Computed values

Compound & Space group & Functional & Result \\
\hline
triclinic MgGaAlSe$_{2}$STe & #1 & DFT-PBEsol & unit cell volume 180.4 Å³; number of atoms in the cell 7 \\
orthorhombic Mg$_{2}$AgAlS$_{4}$ & #42 & DFT-PBEsol & volume of the unit cell (Z = 4) 690.9 Å³; volume per atom 21.59 Å³ \\
orthorhombic MgBeHfS$_{4}$ & #62 & DFT-r2SCAN & cell volume V (Z = 4) 537.3 Å³ \\
tetragonal RbNaCdO$_{2}$ & #119 & r2SCAN+rVV10 & unit cell volume 180.9 Å³; number of formula units Z 2 \\
orthorhombic Pb$_{4}$SnS$_{3}$Se$_{2}$ & #44 & DFT-r2SCAN & cell volume V (Z = 2) 547.8 Å³; volume per atom 27.39 Å³ \\
zinc blende HfC & - & DFT-PBE & cell volume (Z = 4) 129.2 Å³ \\
CsFeS2 & Immm & MACE-MPA-0 (machine-learned potential) & cell volume V 431.8 Å³; number of atoms in the cell 16; volume per atom 26.98 Å³ \\
orthorhombic ZrTiNbGa & #35 & PET-OMAD-S (machine-learned potential) & volume of the conventional unit cell (Z = 2) 140.3 Å³ \\
MgSc3S & Cmmm & DFT-r2SCAN & unit cell volume (Z = 4) 459.8 Å³; volume per atom 22.99 Å³ \\
orthorhombic CaS$_{3}$ & #41 & DFT-HSE06 & cell volume 361.8 Å³; number of atoms in the cell 16 \\
trigonal MgCdZn$_{4}$O$_{6}$ & #156 & DFT-PBE & cell volume V 156.8 Å³; number of atoms in the cell 12 \\
cubic Co$_{7}$Al & #225 & DFT-r2SCAN & unit cell volume (32 atoms) 354.6 Å³ \\
trigonal Pb$_{3}$ZrTi$_{2}$O$_{9}$ & #164 & SevenNet-l3i5 (machine-learned potential) & cell volume V (Z = 1) 202.5 Å³ \\
tetragonal CsAuCl$_{3}$ perovskite & #139 & vdW-DF2 & volume of the conventional unit cell 659.2 Å³; number of atoms in the cell 20 \\
orthorhombic BaCaAg$_{4}$Ge$_{2}$S$_{8}$ & #16 & DFT-PBEsol & volume of the unit cell 349.9 Å³; number of atoms in the cell 16 \\
monoclinic Ga$_{3}$AlAs$_{4}$ & #8 & PET-MAD-S 1.6 (machine-learned potential) & unit cell volume 365.5 Å³; number of formula units Z 2 \\
orthorhombic Cs$_{2}$ZrBi$_{2}$ & #72 & DFT-r2SCAN & unit-cell volume (20 atoms) 1003 Å³ \\
AgAsSe2 & R-3m & DFT-PBE & cell volume V (hexagonal axes) 262.0 Å³; number of atoms in the cell 12; volume per atom 21.83 Å³ \\
orthorhombic GdLuCo$_{2}$Si$_{2}$ & #74 & DFT-HSE06 & conventional cell volume (24 atoms) 408.9 Å³ \\
tetragonal Y$_{6}$CrGe & #123 & DFT-r2SCAN & unit cell volume 451.5 Å³; number of atoms in the cell 16 \\
trigonal ZnCoSnF$_{6}$ & #149 & r2SCAN+U & cell volume 126.7 Å³; number of atoms in the cell 9 \\
rhombohedral Ba$_{2}$SrSi$_{6}$ & #148 & DFT-PBEsol & cell volume (hexagonal axes) 646.9 Å³; number of formula units Z 3; volume per atom 23.96 Å³ \\
hexagonal Ta$_{4}$GeC$_{2}$Sb$_{2}$ & #194 & DFT-r2SCAN & unit cell volume (Z = 2) 310.7 Å³ \\
TaTiAl6 & P-6m2 & PET-MAD-S 1.6 (machine-learned potential) & unit cell volume 124.8 Å³; number of atoms in the cell 8 \\